crystal	space group	functional	remark	magnetic moment [μB per formula unit]
GaCO₃F	Pna2₁, #33	r2SCAN+rVV10	-	0.00
Zr₂CaS₃	P3̄m1, #164	r2SCAN+rVV10	-	0.00
PbYLi	P6̄m2, #187	r²SCAN	-	0.00
MnNiS₄	P2₁/c, #14	r²SCAN	the magnetic order is undecided	3.0